Ga1 Sb1 Se2 Te1 in Pm, +3% strain applied along the [100] axis | PBE+D3(BJ) | maximum distance from Ga to its first-shell neighbors 3.303 angstrom | average lateral strain -0.800 %